We ran r2SCAN + spin-orbit coupling on holes in LaAuSb (P63/mmc) (remark: The undoped crystal's own electrons and holes change the coefficient by 10 μV/K or more up to 10²⁰ per cm³ at 300 K, up to 10²⁰ at 600 K and up to 10²⁰ at 900 K, and the second set's often at heavier doping and lower temperature too. Those values, of which some even have their sign reversed, hang on the overlap, and on giving electrons and holes the same relaxation time. r2SCAN can close a real gap) and found that its highest power factor over relaxation time (600 K) is 4.8 ×10¹⁰ W/(m K² s). We ran r2SCAN + spin-orbit coupling on CB electrons in Bi1 La1 O2 Te1 (I4mm, no. 107) (remark: The undoped crystal's own electrons and holes change the coefficient by 10 μV/K or more up to 10¹⁹ per cm³ at 900 K, and the second set's often at heavier doping and lower temperature too. Those values hang on the gap, and on giving electrons and holes the same relaxation time. r2SCAN usually makes a gap too narrow. HSE06 gives these bands a gap of 1.01 eV) and found that its highest power factor over relaxation time (with a coefficient of at least 100 microvolt per K, 300 K) is 3.3 ×10¹⁰ W/(m K² s). We ran r2SCAN + spin-orbit coupling on p-type conduction in Be1 Mg1 Se2 (Cm, no. 8) and found that its highest power factor over relaxation time (with a coefficient of at least 100 microvolt per K, 300 K) is 6.8 ×10¹⁰ W/(m K² s). We ran r2SCAN + spin-orbit coupling on CB electrons in Ba1 C1 Cl1 N1 S1 (P21/m, no. 11) and found that its highest power factor over relaxation time (300 K) is 11 ×10¹⁰ W/(m K² s). When electrons in Cu9SbAs2S12 (I-42m) is calculated with HSE06 + spin-orbit coupling, the highest power factor over relaxation time (300 K) is 5.0 ×10¹⁰ W/(m K² s), the highest power factor over relaxation time (600 K) is 14 ×10¹⁰ W/(m K² s) and the highest power factor over relaxation time (900 K) is 25 ×10¹⁰ W/(m K² s). When p-type conduction in Au1 La1 Se1 Sr1 Te2 (Cmcm, no. 63) is calculated with r2SCAN + spin-orbit coupling (remark: The undoped crystal's own electrons and holes change the coefficient by 10 μV/K or more up to 10¹⁸ per cm³ at 900 K, and the second set's often at heavier doping and lower temperature too. Those values hang on the gap, and on giving electrons and holes the same relaxation time. r2SCAN usually makes a gap too narrow), the highest power factor over relaxation time (with a coefficient of at least 100 microvolt per K, 300 K) is 4.9 ×10¹⁰ W/(m K² s). When CB electrons in dicalcium germanide (Pnma, no. 62) is calculated with r2SCAN + spin-orbit coupling (remark: The undoped crystal's own electrons and holes change the coefficient by 10 μV/K or more up to 10¹⁸ per cm³ at 600 K and up to 10¹⁹ at 900 K, and the second set's often at heavier doping and lower temperature too. Those values hang on the gap, and on giving electrons and holes the same relaxation time. r2SCAN usually makes a gap too narrow. HSE06 gives these bands a gap of 0.74 eV), the highest power factor over relaxation time (with a coefficient of at least 100 microvolt per K, 300 K) is 3.5 ×10¹⁰ W/(m K² s) and the highest power factor over relaxation time (with a coefficient of at least 100 microvolt per K, 600 K) is 26 ×10¹⁰ W/(m K² s). We ran r2SCAN + spin-orbit coupling on CB electrons in H4 Li3 Rh1 (Cmcm, no. 63) (remark: The undoped crystal's own electrons and holes change the coefficient by 10 μV/K or more up to 10¹⁹ per cm³ at 600 K and up to 10¹⁹ at 900 K, and the second set's often at heavier doping and lower temperature too. Those values hang on the gap, and on giving electrons and holes the same relaxation time. r2SCAN usually makes a gap too narrow. HSE06 gives these bands a gap of 1.00 eV) and found that its highest power factor over relaxation time (with a coefficient of at least 100 microvolt per K, 300 K) is 13 ×10¹⁰ W/(m K² s). When p-type conduction in S4 Y2 Zn1 (Pnma, no. 62) is calculated with r2SCAN + spin-orbit coupling, the highest power factor over relaxation time (300 K) is 7.2 ×10¹⁰ W/(m K² s). We ran r2SCAN + spin-orbit coupling on CB electrons in Cu1 Dy1 O1 Se1 (P4/nmm, no. 129) and found that its highest power factor over relaxation time (with a coefficient of at least 100 microvolt per K, 600 K) is 5.7 ×10¹⁰ W/(m K² s). We ran HSE06 + spin-orbit coupling on CB electrons in P1 Rh1 S4 (P-1, no. 2) and found that its highest power factor over relaxation time (300 K) is 11 ×10¹⁰ W/(m K² s), its highest power factor over relaxation time (600 K) is 25 ×10¹⁰ W/(m K² s) and its highest power factor over relaxation time (900 K) is 33 ×10¹⁰ W/(m K² s). We ran r2SCAN + spin-orbit coupling on CB electrons in Cu2 Hg1 S2 Se2 Si1 (Fmm2, no. 42) (remark: The undoped crystal's own electrons and holes change the coefficient by 10 μV/K or more up to 10¹⁸ per cm³ at 600 K and up to 10¹⁹ at 900 K, and the second set's often at heavier doping and lower temperature too. Those values hang on the gap, and on giving electrons and holes the same relaxation time. r2SCAN usually makes a gap too narrow. HSE06 gives these bands a gap of 1.30 eV) and found that its highest power factor over relaxation time (with a coefficient of at least 100 microvolt per K, 300 K) is 1.5 ×10¹⁰ W/(m K² s) and its highest power factor over relaxation time (with a coefficient of at least 100 microvolt per K, 600 K) is 13 ×10¹⁰ W/(m K² s).